Calculated properties

According to HISS, NbPd₂Al (space group P4/mmm, No. 123) has a frequency of the lowest Γ-point optical mode (negative values denote imaginary frequencies) of 117.5 cm-1.

At the r2SCAN with HSE06 band edges level, C on As's site in CaZn2As2 (space group P-3m1) (in the growth that favours it most) shows a defect formation energy of the 0 charge state for E_F at the valence band edge of 2.65 eV and a defect formation energy of the -1 charge state for E_F at the valence band edge of 2.66 eV.

According to r2SCAN, MgTi₃Pd₁₂ (space group P4/mmm, No. 123) has an average Bader charge of Mg of 1.60 e, an average Bader charge of Ti of 1.59 e and an average Bader charge of Pd of -0.53 e.

According to the Boltzmann equation for a metal (on r2SCAN's electron-phonon coupling, with PBEsol's spin-orbit correction), C49 hafnium disilicide (space group Cmcm, No. 63) has an electron mean free path at 300 K of 13.4 nm, a resistivity due to electron-phonon scattering at 300 K of 18.20 μΩ·cm, a r2SCAN resistivity of a square wire of width 8 nm at 300 K, including any spin-orbit correction of 30.9 μΩ·cm, a r2SCAN Drude scattering time τ of electrons at 300 K, including any SOC correction of 18.1 fs, a resistivity along the most resistive direction divided by that along the least resistive (r²SCAN, any spin-orbit correction included) of 3.18 and an electrical resistivity due to phonon scattering at 300 K in the direction of highest conductivity (r²SCAN plus any spin-orbit coupling correction) of 12.85 μΩ·cm. As measured, HfSi2 (Cmcm) has a resistivity of 45 μΩ cm (single crystal, high-purity bulk).

At the r2SCAN+rVV10 level, I4/m Hf5Te4(100) on Pca21 ZrO2(100) (remark: this method failed a lab check: work of separation) shows a work of separation of 1.10 J/m2.

According to RPBE, the (011̄11) La₅Au₂Bi₃Sb₂ surface (space group R3m, No. 160) has a H adsorption energy (RPBE) of -0.14 eV.

At the r2SCAN level, SrMg₂Au₄ (space group I4/mmm, No. 139) shows a compression modulus of 79 GPa.

At the BEEF-vdW level, a (11-20) film of PdAgSn2 (about 10 Å thick, with Sb for the outermost Sn) shows a work function Φ of 4.79 eV.